Simulation summary

1. (NH$_4$)$_4$(UO$_2$)$_2$(C$_2$O$_4$)$_3$(SCN)$_2$·2H$_2$O [#2]: r²SCAN+rVV10 number of electrons in occupied 2p states per O atom 4.6, occupied O 2p band centre relative to the VBM -3.54 eV, number of electrons in occupied 2p states per N atom 4.0, occupied N 2p band centre relative to the VBM -6.37 eV, number of electrons in occupied 1s states per H atom 0.4, occupied H 1s band centre relative to the VBM -7.65 eV